Simulation summary

Q: What does r2SCAN+rVV10 with HSE06 band edges give for Fm-3m Al(111) on Pnma BiF3(100) (remark: this method failed a lab check: a barrier's change between two metals on one substrate)?
A: The barrier height ΦBp is 4.40 eV.

Task: estimate the r2SCAN with HSE06 band edges result for a largely disordered Ag3Y gate on hafnium oxide, with 7 interfacial O atoms per nm² (remark: a learned potential made the glass; doubtful).
Answer: barrier height ΦBp 3.549 eV

Q: What does r2SCAN with HSE06 band edges give for a crystalline Ir3Pt gate on zirconia, with 4.5 interfacial O atoms per nm² (remark: a learned potential made the glass; doubtful)?
A: The barrier height ΦBp is 2.287 eV.

Task: estimate the r2SCAN with HSE06 band edges result for Pt3Pd on amorphous SiO2 (remark: a learned potential made the glass; doubtful).
Answer: barrier height ΦBp 4.20 eV

Experimentally, the interface of GaN with Si3N4 has a valence band offset of 0.4 eV (Si3N4's edge is the higher, (0001) face, type II alignment, GaN (0001) surface, photoemission).
Task: estimate the r2SCAN with dielectric-dependent hybrid r2SCAN band edges result for amorphous Si3N4 on GaN(0001) (remark: a learned potential made the glass; this method failed its lab check).
Answer: hole barrier from the semiconductor into the insulator 0.26 eV and IPE barrier Φe 5.06 eV

Task: estimate the r2SCAN with HSE06 band edges result for a largely disordered La3Ta gate on zirconia (remark: a learned potential made the glass; doubtful).
Answer: barrier height ΦBp 4.38 eV

Task: estimate the r2SCAN with hybrid band edges result for amorphous BLaO3 on 4H-SiC (remark: a learned potential made the glass).
Answer: hole barrier from the semiconductor into the insulator 2.16 eV

Q: What does r2SCAN with HSE06 band edges give for a crystalline TiWC2 gate on hafnium silicate, with 4.5 interfacial O atoms per nm² (remark: a learned potential made the glass; doubtful)?
A: The barrier height ΦBp is 4.599 eV.